{"compound": "anti-Ruddlesden-Popper Sr4P2O", "space_group": "I4/mmm", "method": "r2SCAN + spin-orbit coupling", "Seebeck coefficient α at 900 K without doping [μV K⁻¹]": -519}
{"compound": "K₂Tl₃InI₆ (potassium thallium indium iodide)", "space_group": "C2", "method": "HSE", "calculated direct gap Eg,dir [eV]": 3.180, "Hill shear modulus [GPa]": 5.84, "VRH Young's modulus [GPa]": 15.23, "Poisson's ratio (Voigt–Reuss–Hill average)": 0.304, "longitudinal acoustic velocity (polycrystalline average) [km s⁻¹]": 2.074, "polycrystalline shear wave velocity [km s⁻¹]": 1.100}
{"compound": "CrFeB₂ (chromium iron boride)", "space_group": "Amm2", "method": "r²SCAN", "Cr 3d contribution to N(EF) in states per eV per Cr atom": 0.69, "Fe 3d contribution to N(EF) in states per eV per Fe atom": 0.46, "B 2p contribution to N(EF) in states per eV per B atom": 0.059}
{"compound": "Th₂H₂TeS₂", "space_group": "R3̄m", "method": "r2SCAN+rVV10", "average QTAIM atomic volume of Th [Å3]": 20.5, "average QTAIM atomic volume of H [Å3]": 7.5, "average QTAIM atomic volume of Te [Å3]": 34.2, "average QTAIM atomic volume of S [Å3]": 30.7}